SrCaZnP2 (space group Cmc21) / r2SCAN / spontaneous polarization Ps: 16.4 μC/cm2 / switching energy barrier ΔE (upper limit): 47.0 meV/atom / polar well depth ΔE per atom (upper bound): 47.0 meV/atom / ideal polarisation reversal field (upper limit): 29.4 MV/cm / energy difference ΔE (non-polar reference minus polar structure): 47.0 meV/atom
Ge7F16 (space group Cc) / r2SCAN+rVV10 / spontaneous polarization Ps: 11.6 μC/cm2 / switching energy barrier ΔE (upper limit): 9.3 meV/atom / polar well depth ΔE per atom (upper bound): 4.6 meV/atom / ideal polarisation reversal field (upper limit): 30.2 MV/cm / energy difference ΔE (non-polar reference minus polar structure): 4.6 meV/atom
orthorhombic Sr2ZnRuO5 (space group Cmc21, no. 36) / r2SCAN / spontaneous polarization Ps: 37.6 μC/cm2 / switching energy barrier ΔE (upper limit): 35.0 meV/atom / polar well depth ΔE per atom (upper bound): 35.0 meV/atom / ideal polarisation reversal field (upper limit): 17.7 MV/cm / energy difference ΔE (non-polar reference minus polar structure): 35.0 meV/atom
orthorhombic BaMgF4 (space group Cmc21, no. 36) / r2SCAN / spontaneous polarization Ps: 8.2 μC/cm2 / switching energy barrier ΔE (upper limit): 7.6 meV/atom / polar well depth ΔE per atom (upper bound): 7.6 meV/atom / ideal polarisation reversal field (upper limit): 15.8 MV/cm / energy difference ΔE (non-polar reference minus polar structure): 7.6 meV/atom; vs expt.: spontaneous polarisation 7.7 μC/cm²